Simulation summary

| Crystal | Symmetry | Method | AFQMC cohesive energy [eV per atom] | Correlation fraction of the cohesive energy (E_coh^corr/E_coh) [%] | expt. |
|---|---|---|---|---|---|
| antifluorite K2S | - | AFQMC on cohesion (with the RPA's size correction) | 2.829 | 35 | cohesive energy = 2.89 eV per atom (heats of formation) |
| SrCd2O3 | P-3m1 | AFQMC on cohesion (with the RPA's size correction) | 3.84 | 46 | - |
| Be3WN4 | I-42m | AFQMC on cohesion (with the RPA's size correction) | 5.78 | 43 | - |
| SrCu2Se2 | P-3m1 | AFQMC on cohesion (with the RPA's size correction) | 3.79 | 42 | - |